First-principles data

TiTaCo6 (Pmm2) | PET-OMat-S (machine-learned potential) | unit cell volume 95.10 Å³ | number of atoms in the cell 8
GeMoO₅ (Cmcm, No. 63) | r2SCAN+U | conventional cell volume (Z = 4) 336.6 Å³
ordered HgSe₀.₁₂₅Te₀.₈₇₅ (P4̄m2, No. 115) | Stillinger-Weber (force field) | volume of the conventional unit cell (16 atoms) 527.3 Å³
CoRh₂Al₃ intermetallic (P3̄m1, No. 164) | PBEsol | volume of the unit cell 75.42 Å³ | number of formula units Z 1
Co₈OsO₃₂S₇ (Pm, No. 6) | r2SCAN+U | conventional cell volume 547.2 Å³ | number of atoms in the cell 48
NaGdO₂ (sodium gadolinium oxide) (I4₁/amd, No. 141) | PBEsol+U | volume of the unit cell 225.6 Å³ | number of atoms in the cell 16
TaGe (tantalum germanide) (P6₃/mmc, No. 194) | PBE | conventional cell volume 88.92 Å³ | number of atoms in the cell 4
InGaAl₅As₇ (indium gallium aluminum arsenide) (R3m, No. 160) | r2SCAN | cell volume V (hexagonal axes, Z = 3) 991.8 Å³ | volume per atom 23.61 Å³